At the r2SCAN+rVV10 level, Bi12 In1 Rh4 in Im-3 shows a volume of 26.9 Å³ per atom.

At the r²SCAN level, Sc2MgN in P63/mmc shows an elastic constant (C11) of 192 GPa, an elastic constant (C12) of 49.9 GPa, an elastic constant (C13) of 20.2 GPa, an elastic constant (C33) of 158 GPa and an elastic constant (C44) of 14.6 GPa.

According to r²SCAN, Al7 Gd8 O24 Sb1 in P-1 has a density of 7.36 g/cm³, an energy above competing phases of 108 meV/atom and a cohesive energy of 6.56 eV/atom.

At the MACE-MPA-0 (machine-learned potential) level, Ba4 Cu1 Pt2 Sb4 Zn1 in Imm2 (remark: doubtful: the cell and its end members may not have kept one structure) shows an energy of mixing from Ba2PtCuSb2 and Ba2PtZnSb2 in the P-6m2 structure of -11.90 meV/atom.

According to r2SCAN+rVV10, Cu1 La2 Se1 in Cmcm has a plasma frequency of 2.83 eV, a rms Fermi velocity of 3.12 ×10⁵ m/s, a resistivity times mean free path of 20.5 ×10⁻¹⁶ Ω m², a lowest plasma frequency of 1.93 eV, a highest plasma frequency of 3.32 eV and a resistivity times mean free path along best axis of 15.1 ×10⁻¹⁶ Ω m².

According to r²SCAN, Au1 C1 Ti2 in P6₃/mmc has a nearest neighbours (Ti–C) of 2.12 Å and a nearest neighbours (Ti–Au) of 2.86 Å.

According to r²SCAN, In1 Mg8 Rh2 in C2/m has an interband ε2 (0.5 eV) of 95, an interband ε2 (0.75 eV) of 62, an interband ε2 (1 eV) of 37, an interband ε2 (1.25 eV) of 33, an interband ε2 (1.5 eV) of 30 and an interband ε2 (2 eV) of 17.

At the r2SCAN+SOC level, Mo1 Zn2 in R-3m (lattice parameters set to MoPd₂ values) shows a density of states within about 0.2 eV of the Fermi level of 0.500 states/eV per atom and a mean Fermi velocity of 4.980 10⁵ m/s.

According to r²SCAN, Fe1 Ga2 S4 in I-42m has a vibrational free energy (50 K) of 42 meV/atom, a vibrational free energy (100 K) of 39 meV/atom, a vibrational free energy (200 K) of 25 meV/atom, a vibrational free energy (298 K) of 1 meV/atom, a vibrational free energy (600 K) of -114 meV/atom and a vibrational free energy (1000 K) of -325 meV/atom.

At the r²SCAN level, NdFeSi2 in Cmcm shows a field gradient Vzz (Fe) of -1.15 ×10²¹ V/m² and a field gradient's asymmetry (Fe) of 0.38.

According to r²SCAN, Au2 Ba3 In3 in Cmcm has a volume of 32.5 Å³ per atom.

At the r²SCAN level, Mn12 Zr1 in C2 shows a formation energy of 0.01 eV per atom.

At the r2SCAN+rVV10 shifted to the HSE06 gap level, Ca1 Cs1 Ga1 S3 in Cmcm shows a refractive index at long wavelengths of 2.05, an electronic permittivity of 4.21, a refractive index at 589 nm of 2.13, a birefringence at long wavelengths of 0.053, a birefringence at 589 nm of 0.058 and a Abbe number of 19.

At the HSE06 level, RbAgIBr6 in Imm2 shows a calculated least direct gap of 1.28 eV.

According to r²SCAN, NaCl-type InSe has a mean interband ε2 from 800 to 2500 nm of 0.00.

At the HSE06 level, Ga1 N1 O1 Zn1 in R3m (temperature: 300, grain: 20) shows a lattice thermal conductivity along c at 300 K by the Boltzmann equation in HSE06 of 56.60 W/(m K).

At the r2SCAN+rVV10 level, chalcopyrite CuAlTe₂ shows a mean Bader basin volume (Cu) of 16.9 Å³, a mean Bader basin volume (Al) of 8.6 Å³ and a mean Bader basin volume (Te) of 41.3 Å³.

According to r²SCAN, Al3 Ni6 Zn1 in P2₁/m has a resistivity times mean free path along worst axis of 24.5 ×10⁻¹⁶ Ω m².

According to rVV10, N2 O1 Se3 in Cc has a lowest optical phonon at the zone centre (negative if imaginary) of 46.37 cm⁻¹.

According to r²SCAN, F6 Hg1 Pb2 in Immm has an electrons per atom (filled shells, Pb 6s) of 1.9, a band centre from the valence band top (filled shells, Pb 6s) of -4.27 eV, an electrons per atom (filled shells, Pb 6p) of 0.7, a band centre from the valence band top (filled shells, Pb 6p) of -3.22 eV, an electrons per atom (filled shells, Hg 5d) of 9.9 and a band centre from the valence band top (filled shells, Hg 5d) of -4.13 eV.

According to r2SCAN with HSE06 band edges, a substitutional Mn impurity at the Y site in YVO4 (yttrium vanadium oxide) in I4_1/amd (remark: further charges may be stable) has an emission width at 300 K (electron capture at charge 0) of 0.75 eV.

According to r2SCAN+rVV10, Ba2PdAu3Sb4 in P-4m2 has a colour CIELAB (L*) of 72, a colour CIELAB (a*) of -2, a colour CIELAB (b*) of -4 and a colour CIELAB (C*) of 4.

At the r2SCAN+rVV10 level, C₁₂H₂₂Si₂ in P2₁/c shows an elastic constant (C44) of 10.1 GPa, an elastic constant (C55) of 5.9 GPa, an elastic constant (C66) of 4.2 GPa, an elastic constant (C15) of -0.5 GPa, an elastic constant (C25) of -1.2 GPa and an elastic constant (C35) of -1.0 GPa.

According to r2SCAN+rVV10, C2/c Cu6Sn5(100) on I41/amd TiO2(101) (remark: this method failed a lab check: work of separation) has a work of separation of 0.676 J/m².